Calculated properties

With r²SCAN, we obtain for Y3Fe2B2N3 (space group I4/mmm) (remark: metallic, and in good metals electrons carry most of the heat) a bulk over shear modulus of 1.44, a longitudinal sound speed of 7.30 km/s, a transverse sound speed of 4.39 km/s, a mean sound speed of 4.86 km/s, a Debye temperature of 628 K and a minimum lattice thermal conductivity of 1.7 W/(m K).
Calculations on a random alloy of Ti0.5Fe0.5B (space group Pnma) with r²SCAN yield a formation energy of -0.54 eV per atom.
With r²SCAN, we obtain for orthorhombic NiNbP₂ (space group Pnma, #62) an interband ε2 (0.5 eV) of 45, an interband ε2 (0.75 eV) of 39, an interband ε2 (1 eV) of 35, an interband ε2 (1.25 eV) of 34, an interband ε2 (1.5 eV) of 26 and an interband ε2 (2 eV) of 18.
With r²SCAN, we obtain for monoclinic ordered LaHf₀.₅Zr₀.₅P₂ (space group P2/m, #10) a mean interband ε2 from 800 to 2500 nm of 7.4.
With r²SCAN, we obtain for orthorhombic Ca₃B₂N₄ (space group Immm, #71) a mean Bader charge (Ca) of 1.54 e, a mean Bader charge (B) of 2.05 e and a mean Bader charge (N) of -2.18 e.
Calculations on monoclinic Ga₂Pd₄La₂Ca (space group C2/m, #12) with r²SCAN yield a width of hyperbolic range of 0.00 eV and a mean interband ε2 from 800 to 2500 nm of 39.
Calculations on Ba2CaAg2S4 (space group C2/m) (at 300 K) with r²SCAN+rVV10 yield a lattice thermal conductivity of 1.2 W/(m K), an isotopically pure lattice thermal conductivity of 1.2 W/(m K), a lattice thermal conductivity in 100 nm grains of 0.87 W/(m K), a lattice thermal diffusivity of 0.71 mm²/s, an isochoric heat capacity of 1.63 MJ/(m³ K) and a heat capacity weighted anharmonic linewidth percent of frequency of 5.3.
Calculations on holes in rhombohedral KAsF₆ (space group R-3, #148) with HSE06 + SOC (remark: The holes are so heavy that they may hop rather than move in bands, which the calculation assumes) yield a Seebeck coefficient at 300 K (doping 1e+18 per cm³) of 782 μV/K, a Seebeck coefficient at 300 K (doping 1e+19 per cm³) of 584 μV/K, a Seebeck coefficient at 300 K (doping 1e+20 per cm³) of 387 μV/K and a Seebeck coefficient at 300 K (doping 1e+21 per cm³) of 197 μV/K.